Compound	Space group	Case	Theory	Remark	Result
Hg2ZnSe3	Imm2, orthorhombic	temperature: 300	Boltzmann equation in r²SCAN+rVV10	without scattering by electrons	direction-averaged lattice thermal conductivity κL at 300 K from dispersion-corrected r2SCAN 0.628 W/(m K); lattice thermal conductivity along the least conductive direction at 300 K (BTE, r2SCAN) 0.44 W/(m K); ratio of largest to smallest principal lattice thermal conductivity at 300 K from the phonon Boltzmann equation at the r²SCAN level 2.05
MgAl2S4	Fd-3m	temperature: 300	Boltzmann equation in r²SCAN+rVV10	-	direction-averaged lattice thermal conductivity κL at 300 K from dispersion-corrected r2SCAN 11.1 W/(m K); lattice thermal conductivity along the least conductive direction at 300 K (BTE, r2SCAN) 11.14 W/(m K); ratio of largest to smallest principal lattice thermal conductivity at 300 K from the phonon Boltzmann equation at the r²SCAN level 1.00; average phonon linewidth-to-frequency ratio at 300 K from the Boltzmann transport equation with r2SCAN 1.33 %; relative coherence contribution to the lattice thermal conductivity at 300 K (BTE, r2SCAN) 5.79 %